Laboratory data

CdS (polycrystal, hexagonal, isotropic average from single-crystal data, 293 K) by measurement -> bulk modulus 59 GPa
CsCl by measurement -> bulk modulus 16.8 GPa